Q: What does r2SCAN give for Ta₃MnFe₄Sb₄ in No. 215?
A: The magnetization M is 0.0 μB per atom.

Task: estimate the mBJ result for CaHfN2 in P4/nmm.
Answer: computed band gap Eg 2.7 eV